DFT results

Within r2SCAN+rVV10, K2AcSbTe4 in P2/m is found to have a mean Bader charge (K) of 0.79 e, a mean Bader charge (Ac) of 1.90 e, a mean Bader charge (Sb) of 0.75 e and a mean Bader charge (Te) of -1.06 e.

CuAlMo2N4 in R-3m was studied in r2SCAN, where its bulk modulus equals 282 GPa.

rhombohedral FeV3Ti2 in R-3m, #166 was studied in PBEsol, where its density of states within about 0.4 eV of the Fermi level equals 1.090 states/eV per atom.

Within AFQMC on cohesion (with the RPA's size correction), K2SrCd2O4 in C2/m is found to have a cohesive energy by AFQMC of 3.51 eV per atom and a share of the cohesive energy that comes from correlation of 47.4 %.

Within r2SCAN+rVV10, TaP(001) [I41md] deposited on Ti3InN(100) [Pm-3m] is found to have a shortest distance across of 2.21 Å.

Within r2SCAN+rVV10, orthorhombic C4H2ClN3O2 in Pna21, #33 is found to have an energy above hull of 512 meV/atom, a cohesive energy of 4.78 eV/atom and a density of 1.90 g/cm³.

C3H4N4Na2O7 in C2/c was studied in r2SCAN+rVV10, where its nearest neighbours (O–H) equals 0.97 Å, its nearest neighbours (O–N) equals 1.24 Å, its nearest neighbours (C–O) equals 1.25 Å, its nearest neighbours (N–N) equals 1.31 Å, its nearest neighbours (C–N) equals 1.36 Å and its nearest neighbours (Na–O) equals 2.31 Å.

BaGe7P12 in R-3 was studied in WC (remark: doubtful: it includes the strain energy of another functional's geometry), where its energy of formation equals -0.18 eV/atom.

Sc2PBi in P63/mmc (at 1.5 GPa) was studied in vdW-DF-cx (remark: without LO-TO splitting), where its top optical phonon equals 339 cm-1.

The (001) face of orthorhombic Ga2Co3Mn in Cmmm, #65 (terminated by half a plane of Co over MnGa2) was studied in r2SCAN, where its tensile surface stress averaged over directions equals 1.5 N/m.

Within r2SCAN+U, monoclinic NaPuP2O8 in C2/m, #12 is found to have a field gradient Vzz (Na) of -2.33 ×10²¹ V/m², a field gradient's asymmetry (Na) of 0.09, a quadrupole coupling size (Na) of 5.86 MHz, a highest NQR line (Na) of 2.93 MHz, a field gradient Vzz (P) of -5.18 ×10²¹ V/m² and a field gradient's asymmetry (P) of 0.28.

InN(10-10) [P63mc] on a SrTiO3(100) [Pm-3m] substrate was studied in r2SCAN+rVV10 (remark: this method missed its lab check), where its valence offset (film less substrate) equals 0.43 eV and its conduction offset (film less substrate) equals -1.76 eV.